V2Ni3Ru [Cmmm, No. 65]; r2SCAN + SOC; V orbital moment for magnetization along the b axis -0.007 μB; vanadium orbital moment m_orb for S ∥ c -0.008 μB
Li2TiV2S6 [C2/m]; r2SCAN + SOC; Ti orbital moment for magnetization along the b axis -0.003 μB; V orbital moment for magnetization along the b axis -0.030 μB
CaRuIrGa2 [P4/nmm]; r2SCAN + SOC; iridium orbital moment m_orb for S ∥ c 0.004 μB; Ir orbital magnetic moment (spin quantization axis along a) 0.004 μB
CoRu7 [P-6m2, No. 187]; r2SCAN + SOC; Co orbital magnetic moment (spin quantization axis along a) 0.058 μB; cobalt orbital moment m_orb for S ∥ c 0.064 μB
TiCr2B4 [Immm]; r2SCAN + SOC; chromium orbital moment m_orb for S ∥ c -0.010 μB
Zr4CoCu [P4/mmm, No. 123]; r2SCAN + SOC; cobalt orbital moment m_orb for S ∥ c 0.049 μB; Co orbital magnetic moment (spin quantization axis along a) 0.057 μB
Zr3FeAl3Ge2 [P-62m]; r2SCAN + SOC; μ_orb of Zr (spins ∥ [210]) 0.000 μB
CuTi2Te4 [Fd-3m, No. 227]; r2SCAN + SOC; Cu orbital magnetic moment (spin quantization axis along a) 0.003 μB; Ti orbital magnetic moment (spin quantization axis along a) -0.011 μB; Te orbital magnetic moment (spin quantization axis along a) 0.003 μB